Computed values

Compound	Symmetry	Case	Method	Remark	Average distance d_avg from Ir to the 6 nearest atoms [angstrom]
IrRuO4	No. 14	1/1 SL	r2SCAN	doubtful	2.004